Computed values

[EAM (force field)] hcp Re in P6_3/mmc, biaxially strained by -3% in the (10-10) plane: total energy per atom referenced to zero strain = 55.79 meV per atom, direction-averaged in-plane stress σ_ip (positive for tension) = -20.97 GPa